First-principles data

* TiV4Al (space group Cmmm): r²SCAN unsigned quadrupole coupling constant (QCC) of Al 1.48 MHz, highest zero-field quadrupole resonance frequency of the Al nuclei 0.442 MHz
* C9H8N4O2S (space group P-1): r2SCAN+rVV10 energy separation between the two highest valence bands 0.04 eV
* Ca2Cu4Te3Se (space group Cm), at 3 GPa: GGA-PBEsol lowest zone-centre optic mode frequency (negative when imaginary) 39.04 1/cm
* Zn5CdSiO8 (space group Immm): MACE-MPA-0 (machine-learned potential) (remark: without LO-TO splitting) highest phonon wavenumber at q = 0 (without LO–TO splitting) 599 1/cm
* YAuBi2 (space group P4/nmm): r2SCAN+rVV10 number of 4d electrons per yttrium atom in filled states 2.2, EF-referenced center of mass of the occupied Y 4d partial DOS -2.68 eV, number of 5d electrons per gold atom in filled states 9.7, EF-referenced center of mass of the occupied Au 5d partial DOS -4.87 eV, number of 6s electrons per bismuth atom in filled states 1.8, EF-referenced center of mass of the occupied Bi 6s partial DOS -11.15 eV
* TlDyTe2 (space group R-3m): r2SCAN with spin–orbit coupling (remark: The undoped crystal's own electrons and holes change the coefficient by 10 μV/K or more up to 10¹⁸ per cm³ at 900 K, and the second set's often at heavier doping and lower temperature too. Those values hang on the gap, and on giving electrons and holes the same relaxation time. r2SCAN usually makes a gap too narrow. In the DFT code and without spin-orbit coupling, HSE06 gives these bands a gap of 0.95 eV) 600 K conductivity-to-relaxation-time ratio (undoped) 0.015 ×10¹⁸ per Ω m s, 900 K conductivity-to-relaxation-time ratio (undoped) 0.20 ×10¹⁸ per Ω m s
* Fe2AsP3 (space group Pm): r²SCAN ε∞ 19.3, ionic dielectric constant 12.6, index of refraction 4.40, birefringence Δn 0.390, below-gap reflectance 0.396, αe 16.2 Å³ per formula unit
* TiTaN2 (space group Pmmn): PET-OMat-S (machine-learned potential) (remark: without LO-TO splitting) highest phonon wavenumber at q = 0 (without LO–TO splitting) 660 1/cm
* K2B12H12 (space group Fm-3), absolute temperature 600 K: r²SCAN isochoric heat capacity per unit volume 2.46 MJ/(m³ K)
* ScNbCoRu (space group P4mm): r²SCAN calculated bandgap 0.00 eV
* Sr2AuZn4Ge3 (space group P-4m2): r²SCAN plasma frequency ωp 4.38 eV, r.m.s. Fermi speed 7.30 ×10⁵ m/s, figure of merit ρ0λ 19.9 ×10⁻¹⁶ Ω m², ωp,min 2.77 eV, Drude plasma energy (maximum over directions) 5.00 eV, ρ × λ (best axis) 15.4 ×10⁻¹⁶ Ω m²
* Ca2IrAu (space group P4/mmm): r²SCAN average volume per atom 21.4 A^3/atom
* VFe6Ge (space group R3m): r²SCAN density 7.86 g cm⁻³, E_hull (compound itself excluded from the hull) 31 meV/atom, cohesive energy (E_coh) 4.65 eV atom⁻¹, total DOS at the Fermi energy 0.55 per eV per atom
* C14H8ClCuN5O4 (space group Cc): HSE calculated bandgap 3.48 eV
* Hf2Mo (space group I4/mmm), with the lattice vectors of Ti2Mo: LDA mean density of states in a window of roughly ±0.2 eV centred on EF 1.262 states/eV per atom, average vF 4.091 10⁵ m/s
* Pd4Cu5Ag (space group P4/mmm): r²SCAN principal EFG component Vzz at the Ag site -3.22 ×10²¹ V/m², asymmetry parameter η of the Ag EFG tensor 0.00
* Ca3NF3 (space group Pm-3m), absolute temperature 300 K: r²SCAN cubic anharmonic force as a percentage of the harmonic force at classical thermal displacements 15, percentage of the inverse lifetime of heat-carrying phonons due to four-phonon collisions 15, 100 × κC/(κP + κC) 3
* YSc2Pt3 (space group P4/mmm): r²SCAN plasma frequency ωp 6.31 eV, r.m.s. Fermi speed 6.99 ×10⁵ m/s, figure of merit ρ0λ 9.05 ×10⁻¹⁶ Ω m², ωp,min 5.68 eV, Drude plasma energy (maximum over directions) 6.60 eV, ρ × λ (best axis) 8.75 ×10⁻¹⁶ Ω m²
* MgIrGa4 (space group C2/m), Mössbauer hyperfine parameters of 193Ir: r²SCAN site-averaged isomer shift δIS (rel. to Ir metal) 0.01 mm/s
* CuGaCr4S8 (space group F-43m): r2SCAN and HSE06 largest longitudinal component of the piezoelectric stress tensor in any direction 0.05 C/m², largest longitudinal piezoelectric charge coefficient 0.4 pC/N, maximum shear piezoelectric response d_shear 0.8 pC/N, abs(dh) 0.0 pC/N, longitudinal g_max 4.8 mV m/N, square of the maximum thickness-mode electromechanical coupling factor 0.0 %
* La2Co2Ge2N (space group C2/m): r²SCAN principal EFG component Vzz at the N site -0.58 ×10²¹ V/m², asymmetry parameter η of the N EFG tensor 0.77, unsigned quadrupole coupling constant (QCC) of N 0.287 MHz, highest zero-field quadrupole resonance frequency of the N nuclei 0.271 MHz
* Ge24Ag9Te67 glass: r2SCAN+rVV10 (remark: a learned potential made the glass; this method failed its lab check; its conductivities tend to be low) Allen–Feldman (AF) thermal conductivity at room temperature 0.149 W m⁻¹ K⁻¹, thermal diffusivity D at room temperature 0.118 mm²/s
* Sr2CrPt4Ge3 (space group P-4m2): r²SCAN Sr 4d partial density of states at the Fermi level per eV per Sr atom 0.30, Cr 3d partial density of states at the Fermi level per eV per Cr atom 0.39, Pt 5d partial density of states at the Fermi level per eV per Pt atom 0.36, Ge 4s partial density of states at the Fermi level per eV per Ge atom 0.040, Ge 4p partial density of states at the Fermi level per eV per Ge atom 0.46
* Ca2PtScO6 (space group P21/c): HSE calculated smallest direct gap 0.78 eV